{"formula": "Cr3Se5", "sg": "P2/m", "xc": "r²SCAN", "cell volume per atom [Å³ per atom]": 20.6}
{"formula": "BaLa2FeS5", "sg": "I4/mcm", "case": "no spin", "xc": "r²SCAN", "cell volume per atom [Å³ per atom]": 23.4}
{"formula": "AgRhF6", "sg": "P21/c", "xc": "r²SCAN", "cell volume per atom [Å³ per atom]": 13.9}
{"formula": "BaAg2HfSe4", "sg": "I222", "xc": "r²SCAN+rVV10", "cell volume per atom [Å³ per atom]": 27.6}
{"formula": "Mg2ZrO4", "sg": "P4322", "xc": "r²SCAN", "cell volume per atom [Å³ per atom]": 11.8}
{"formula": "Ta3Mo5", "sg": "Amm2", "xc": "PBEsol", "cell volume per atom [Å³ per atom]": 16.1}
{"formula": "KTlGe2Br6", "sg": "R3", "xc": "HSE06", "cell volume per atom [Å³ per atom]": 39.4}
{"formula": "ScNbZn4", "sg": "F-43m", "xc": "PBEsol", "cell volume per atom [Å³ per atom]": 15.3}